tetragonal YFeCoSi2 in I-4m2, No. 119 by r2SCAN → largest atomic moment 0.80 μB, magnetisation 0.04 T, size of the spin polarisation at Fermi level 11 %
Ti2AlC MAX phase in P63/mmc, No. 194 by WC → density of states within about 0.2 eV of the Fermi level 0.334 states/eV per atom
orthorhombic aluminum antimonate in P21212, No. 18 by r2SCAN+rVV10 → shear modulus 128 GPa, Young's modulus 323 GPa
AgYTe2 in P3m1 by r2SCAN → magnetic moment 0.0 μB/atom